DFT results

hexagonal hafnium(III) nitride (P63/mmc) was studied in PET-MAD-S 1.6 (machine-learned potential), where its unit cell volume equals 45.99 Å³, its number of formula units Z equals 2 and its volume per atom equals 11.50 Å³.
Within PBE, tetragonal KPt4Ga8 (I4/m) is found to have a unit cell volume of 549.9 Å³ and a number of atoms in the cell of 26.
Within GFN1-xTB (tight binding), trigonal NbMoS3Se (P3m1) is found to have a unit cell volume of 104.4 Å³, a number of formula units Z of 1 and a volume per atom of 17.40 Å³.
Y4Ge2BrCl3 (Pm) was studied in HSEsol, where its unit cell volume equals 276.4 Å³ and its number of formula units Z equals 1.